First-principles data

[r²SCAN] In4CuMg (I4/mcm): plasma frequency ω_p = 5.95 eV, Fermi velocity v_F (rms) = 9.86 ×10⁵ m/s, ρλ = 14.9 ×10⁻¹⁶ Ω m², ħω_p,min = 5.52 eV, largest principal plasma frequency = 6.74 eV, figure of merit ρλ along the optimal transport axis = 12.6 ×10⁻¹⁶ Ω m²
[r²SCAN] Ru2ScSiC (Cmcm): plasma frequency ω_p = 3.32 eV, Fermi velocity v_F (rms) = 3.40 ×10⁵ m/s, ρλ = 16.3 ×10⁻¹⁶ Ω m², ħω_p,min = 3.07 eV, largest principal plasma frequency = 3.58 eV, figure of merit ρλ along the optimal transport axis = 14.0 ×10⁻¹⁶ Ω m²
[r²SCAN] AlGa2AgSc4 (R-3m): plasma frequency ω_p = 2.97 eV, Fermi velocity v_F (rms) = 3.05 ×10⁵ m/s, ρλ = 18.9 ×10⁻¹⁶ Ω m², ħω_p,min = 2.88 eV, largest principal plasma frequency = 3.15 eV, figure of merit ρλ along the optimal transport axis = 17.4 ×10⁻¹⁶ Ω m²
[r2SCAN+rVV10] ScP2S6 (R3): plasma frequency ω_p = 1.25 eV, Fermi velocity v_F (rms) = 1.59 ×10⁵ m/s, ρλ = 51.2 ×10⁻¹⁶ Ω m², ħω_p,min = 0.80 eV, largest principal plasma frequency = 1.42 eV, figure of merit ρλ along the optimal transport axis = 39.6 ×10⁻¹⁶ Ω m²